Crystal & Method & Result \\
\hline
Ru(0001)-supported Pd$_{3}$Ag with an applied strain of −1.5% at 200 °C & VASP (RPBE) & ε$_{d}$ -2.13 eV; minimum exchange energy with the second layer 1.50 eV; ν(C–O) of atop CO 2054 cm-1; CO coverage θ 0.078 ML \\
Pt(111)-supported Pd$_{3}$Au with an applied strain of +1.5% at 400 °C & VASP (RPBE) & ε$_{d}$ -1.58 eV; minimum exchange energy with the second layer 0.06 eV; adsorption energy of CO -1.43 eV; ν(M–CO) of atop CO 440 cm-1 \\
Rh3Co/Rh(111) at −1% strain & our DFT code (PBE) & ε$_{d}$ -1.90 eV; minimum exchange energy with the second layer -0.36 eV; deviation of OH above the scaling line -0.01 eV; overpotential for the oxygen reduction reaction 1.43 V \\